Computed values

When a Sn atom occupying a Zn lattice site (next to 2 Ga and 1 Zn) in orthorhombic Hf₂Zn₃Ga (Pmm2) (1 out of 18) is calculated with r2SCAN, the lattice constant a is 3.163 Å, the lattice constant b is 4.294 Å, the lattice constant c is 7.404 Å, the mean distance from the doped site to its 3 nearest neighbours is 2.608 Å and the change in volume per atom is 1.386 %.